copper thiophosphate (Cu3PS4) (Pmn21), electron self-trapping by r2SCAN (remark: the carrier may be free) → E_trap 0.14 eV, Ec − Et 0.58 eV, energy cost of the lattice distortion 0.44 eV